{"compound": "Y6Ni2Al", "space_group": "Immm", "method": "r2SCAN", "modulus of rigidity (G) [GPa]": 26.0, "Young modulus [GPa]": 68.1, "Poisson's ratio (μ)": 0.31, "calculated density [g/cm^3]": 4.98, "bulk modulus (K) [GPa]": 59.8, "universal elastic anisotropy (AU)": 0.20}
{"compound": "film of ThGe(100) on tetragonal HfO2(001)", "method": "r2SCAN+rVV10 with HSE06 band edges", "remark": "this method failed a lab check: a barrier's change between two metals on one substrate", "n-type SBH [eV]": 1.56, "p-type SBH [eV]": 4.75}
{"compound": "Zr2Co21B6", "space_group": "Fm-3m, No. 225", "method": "r2SCAN", "N(EF) [per eV per atom]": 0.97}
{"compound": "LaMgNiAl", "space_group": "Amm2, No. 38", "method": "r2SCAN", "bandwidth of hyperbolic dispersion [eV]": 0.00, "mean interband ε″ (800–2500 nm)": 35}
{"compound": "Bi2ZnF12", "space_group": "P-1, No. 2", "method": "r2SCAN+rVV10 and r2SCAN", "electron polaron coupling constant α": 3.89, "conduction-band polaron binding energy [meV]": 150, "e⁻ polaron eff. mass [m₀]": 1.9, "⟨ħω_LO⟩ [meV]": 37}
{"compound": "Cu3Co3Te8", "space_group": "R-3m, No. 166", "method": "r2SCAN", "intensity reflection coefficient at 450 nm [%]": 42, "intensity reflection coefficient at 550 nm [%]": 50, "intensity reflection coefficient at 633 nm [%]": 49, "intensity reflection coefficient at 650 nm [%]": 49}
{"compound": "HBr phase III", "system": "at 1.5 GPa", "method": "PET-MAD-S 1.6+D3(BJ) (machine-learned potential)", "minimum optical phonon frequency ω_min at the Γ point (imaginary modes negative) [cm-1]": 61.40}
{"compound": "cristobalite-like GeSe2", "space_group": "I-42d, No. 122", "system": "As_Ge", "method": "HSE06", "emission FWHM at room temperature for electron capture in charge state +1 [eV]": 0.40}
{"compound": "BiCuOTe", "space_group": "P4/nmm", "method": "r2SCAN", "mean vibrational frequency [cm-1]": 148, "Debye temperature from the mean lattice vibrational frequency [K]": 284, "width of the widest forbidden frequency range between phonon bands [cm-1]": 34, "zero-point energy (ZPE) [meV per atom]": 27.5, "gravimetric heat capacity at constant volume (298 K) [J/(g K)]": 0.226}
{"compound": "Au", "space_group": "Cmcm, No. 63", "method": "r2SCAN", "DOS near EF (about ±0.4 eV) [states/eV per atom]": 0.267, "highest zone-center phonon frequency of the computed cell [cm-1]": 138.2}
{"compound": "Na3Ge3SbSi2O14 (10-12)", "space_group": "P321, No. 150", "method": "r2SCAN", "specific surface energy [J m-2]": 1.16}
{"compound": "Ni5CoSe12", "space_group": "C2/m, No. 12", "method": "r2SCAN+rVV10", "nickel 3d density of states at the Fermi energy per eV per nickel atom": 0.25, "cobalt 3d density of states at the Fermi energy per eV per cobalt atom": 0.24, "selenium 4p density of states at the Fermi energy per eV per selenium atom": 0.29}